When a Bi antisite on the Ba site (BiBa) in Ba2BiTaO6 (space group C2/m, monoclinic) (optimal growth conditions for forming the defect) is calculated with r2SCAN with HSE06 band edges (remark: further charges may be stable; The perfect crystal gains by a distortion that a defect or a carrier set off in another calculation, so it is probably unstable at 0 K, and these numbers are for the undistorted form), the defect formation energy at the valence band maximum (q = +3) is -1.17 eV, the defect formation energy at the valence band maximum (q = 0) is 2.15 eV, the defect formation energy at the valence band maximum (q = -1) is 4.10 eV, the defect formation energy at the valence band maximum (q = -2) is 6.20 eV and the defect formation energy at the valence band maximum (q = -3) is 8.06 eV. We ran r²SCAN on Y2PdPtGa4 (space group Amm2, orthorhombic) and found that its modulus of rigidity (G) is 57.9 GPa, its Young's modulus is 148 GPa, its ν is 0.28, its theoretical density is 8.60 g cm⁻³, its modulus of hydrostatic compression is 111 GPa and its universal anisotropy index A^U is 0.53. We ran rSCAN on Pd5Sn (space group R32, rhombohedral) and found that its volume per atom is 15.7 Å^3/atom. When BaP15 (space group P-1, triclinic) is calculated with r2SCAN+rVV10, the Fermi-level density of states is 0.30 per eV per atom. When Ag6MgF8 (space group R-3, rhombohedral) is calculated with r²SCAN, the main component Vzz of the EFG tensor at Ag is -5.86 ×10²¹ V/m², the asymmetry parameter of the electric field gradient at Ag is 0.92, the main component Vzz of the EFG tensor at Mg is -0.062 ×10²¹ V/m², the asymmetry parameter of the electric field gradient at Mg is 0.00, the absolute value of eQV_zz/h at the magnesium nucleus is 0.300 MHz and the frequency of the uppermost Mg NQR line is 0.090 MHz. When TiPd6Sn (space group P4/mmm, tetragonal) is calculated with r²SCAN, the lightness in the CIE L*a*b* color space is 85, the CIELAB a* is -3, the CIE b* is 4 and the CIE 1976 a,b chroma is 5. When La2MnFeO6 (space group C2/m) is calculated with r2SCAN+U, the largest sphere-integrated spin magnetic moment is 3.92 μ_B. When a Li substitutional on Ca (LiCa) in barytocalcite BaCa(CO3)2 (optimal growth conditions for forming the defect) is calculated with r2SCAN with HSE06 band edges (remark: further charges may be stable), the formation energy for EF in the middle of the band gap is -0.64 eV. When holes in the valence band of BaSb2O6 (space group P-31m, trigonal) is calculated with r2SCAN with spin–orbit coupling, the maximum power factor divided by relaxation time at 300 K is 28 ×10¹⁰ W/(m K² s), the maximum power factor divided by relaxation time at 600 K is 31 ×10¹⁰ W/(m K² s) and the maximum power factor divided by relaxation time at 900 K is 30 ×10¹⁰ W/(m K² s). We ran HSE06 with spin–orbit coupling on electrons in TiSnGeO6 (space group P-31c) and found that its maximum power factor divided by relaxation time at 300 K is 7.4 ×10¹⁰ W/(m K² s), its maximum power factor divided by relaxation time at 600 K is 20 ×10¹⁰ W/(m K² s) and its maximum power factor divided by relaxation time at 900 K is 32 ×10¹⁰ W/(m K² s). When BaCu2Zn2 (space group C2/c) is calculated with r²SCAN, the σ_abs/V for a small spherical nanoparticle in water at λ = 400–700 nm is 26 μm²/μm³ and the σ_abs/V for a small spherical nanoparticle in water at λ = 700–1350 nm is 5.6 μm²/μm³. When Fe2CoPt (space group I-4m2, tetragonal) is calculated with PBEsol+DMFT, the long-time d-shell moment in the paramagnet (maximum over sites) is 2.087 μ_B and the largest unscreened (instantaneous) d-shell local moment is 2.537 μ_B. When Sn2CdBi2 (space group I4/mmm, tetragonal) is calculated with r²SCAN, the theoretical density is 8.428 g cm⁻³, the mean nearest-neighbor separation is 3.118 Å, the cell length a is 4.158 Å, the lattice parameter c is 17.50 Å and the average distance from the Cd site to its 8 nearest neighbors is 3.343 Å. We ran r2SCAN+rVV10, against HSE06's band edges on a Si substitutional on P (SiP) in phe-BeP2N4 and found that its dopant acceptor level above the VBM is 1.00 eV and its deepest defect transition level, from the nearer of the VBM and CBM is 1.00 eV. We ran r2SCAN+rVV10 on a TiSe2S(10-2) slab (space group P2_1/m, monoclinic) and found that its surface energy γ is 0.22 J/m^2. We ran r2SCAN with HSE06 band edges on a Ho substitutional on Sc (HoSc) in ordered Sc0.25Ga0.75N (space group Cm, monoclinic) (optimal growth conditions for forming the defect) and found that its defect formation energy at the valence band maximum (q = +1) is 0.27 eV and its defect formation energy at the valence band maximum (q = 0) is 0.53 eV. We ran r²SCAN on inverse spinel Zn2SnO4 (space group P4_122, tetragonal) (temp. 600 K) and found that its phonon frequency below which 50% of the heat is carried is 49 cm⁻¹ and its phonon frequency below which 90% of the heat is carried is 93 cm⁻¹. When YZr2Al (space group Cmcm, orthorhombic) is calculated with r²SCAN, the unscreened free-electron (Drude) plasma energy is 2.86 eV, the lowest unscreened intraband plasma energy over electric-field directions is 2.27 eV, the first (lowest) plasmon energy is 13.92 eV, the plasmonic quality factor −ε1/ε2 at 633 nm is 0.27, the absorptance averaged over the solar spectrum in the opaque limit is 39 % and the fraction of daylight transmitted by a 10-nm-thick film is 31 %. When a rhombohedral La2NiMnO6(11-20) slab (O termination above O and O) is calculated with r2SCAN+U, the on-site magnetic moment μ of the outermost Ni atoms is 1.62 μ_B and the on-site magnetic moment μ of the outermost Mn atoms is 2.61 μ_B. When LiAg5F6 (space group C2/m, monoclinic) is calculated with r²SCAN, the CBM effective mass is 0.48 m_0. When Ag3PO4 (space group C2/c, monoclinic) is calculated with HSE06 with spin–orbit coupling, the 900 K conductivity-to-relaxation-time ratio (undoped) is 0.00014 ×10¹⁸ per Ω m s. When AgGaSnSiP4 (space group I-4, tetragonal) is calculated with r²SCAN, the volume per atom is 21.3 Å^3/atom. We ran r2SCAN+rVV10 on Sn2GeO6 (space group P21/c) and found that its formation energy per atom is -1.91 eV per atom. We ran r2SCAN+rVV10 on Y2SnBi (space group Cmcm, orthorhombic) and found that its main component Vzz of the EFG tensor at Sn is -16.3 ×10²¹ V/m², its asymmetry parameter of the electric field gradient at Sn is 0.53, its main component Vzz of the EFG tensor at Bi is -6.22 ×10²¹ V/m², its asymmetry parameter of the electric field gradient at Bi is 0.31, its absolute value of eQV_zz/h at the bismuth nucleus is 63.5 MHz and its frequency of the uppermost Bi NQR line is 10.5 MHz.